Calculated properties

formula, space group, method, result
tetragonal Ba2Pd3AgGa4, P-4m2, r2SCAN, unit-cell volume (10 atoms) 217.3 Å³
orthorhombic BaSO4, Pnma, HSE06, unit-cell volume 353.3 Å³; number of formula units Z 4
tetragonal GdSF, P4/nmm, vdW-DF2, unit-cell volume (Z = 2) 108.5 Å³
orthorhombic SnSi4Ge3C2, Imm2, PBE, unit-cell volume 355.7 Å³; number of atoms in the cell 20; volume per atom 17.78 Å³
Zr4PdCd, P4/mmm, r2SCAN, unit-cell volume (Z = 1) 127.7 Å³
orthorhombic BaZrSe3, Cmc21, r2SCAN+rVV10, unit-cell volume (20 atoms) 565.6 Å³
WSi2P4, P63/mmc, r2SCAN, unit-cell volume 268.4 Å³; number of atoms in the cell 14; volume per atom 19.17 Å³
orthorhombic MgScGaO4, Imma, r2SCAN, unit-cell volume (28 atoms) 304.9 Å³